1. Pb2HgO2IBr (Cm): r²SCAN+rVV10 electron band mass 0.51 m₀
2. LiNbO3 (Pbcm): r²SCAN ⟨V_Bader⟩(Li) 3.3 Å^3, ⟨V_Bader⟩(Nb) 9.0 Å^3, ⟨V_Bader⟩(O) 13.6 Å^3
3. CsCeCo2F8 (R-3): r²SCAN+U shifted to the HSE06 gap E_onset (direct absorption, α = 1/μm) 4.29 eV, calculated optical absorption onset relative to Eg 0.31 eV, E_onset (direct absorption, α = 10/μm) 8.65 eV, α at 589 nm (direct transitions only) 0.00 per μm, ideal PCE at 0.5 μm absorber thickness (direct transitions only) 0.0 %
4. CsNaCdS2 (I-4m2): r²SCAN+rVV10 bulk modulus 27 GPa
5. film of Tl (0001) on AlF3 (11−20): r²SCAN+rVV10 (remark: this method failed a lab check: a work of adhesion's change between two substrates) W_sep 0.210 J m-2, work of adhesion (capped at twice the metal surface energy) 0.212 J m-2, contact angle 123 degrees
6. Mn2SnF6 (C2/m): HSE size of the largest magnetic moment inside any manganese atomic sphere 4.23 Bohr magnetons
7. Ti5In2Sb (I4/mcm): r²SCAN highest magnetic moment on any atom 0.86 Bohr magnetons, spontaneous magnetization 0.00 T, unsigned degree of spin polarisation at EF 0.00 %
8. CuPt-ordered GaAlAs2 (R3m): strained cells' stresses (r²SCAN+rVV10) longitudinal modulus used as AMSET input 138 GPa